Computed values

HSE06 run on rhombohedral InPO2 (R-3m) finished: V/N = 13.7 Å³ per atom
r2SCAN run on rutile tin dioxide, Sn 3d core level, reference: white tin, in space group 141 finished: core-electron binding energy (CEBE) measured from the VB top = 484.65 eV, binding energy shift ΔEB = -0.25 eV, initial-state contribution to the core-level shift = -2.09 eV, final-state contribution to the core-level shift = 1.84 eV
HSE12 run on tetragonal Fe2Pt5Zn (I4/mmm), ferromagnetic (110) sheets with alternating magnetization finished: magnetic moment = 0.00 μB/atom
HSE06 + SOC run on tetragonal ZrOTe (P4/nmm) finished: undoped Seebeck coefficient α at 600 K (scattering rate ∝ DOS) = 831 μV K⁻¹, undoped Seebeck coefficient α at 900 K (scattering rate ∝ DOS) = 557 μV K⁻¹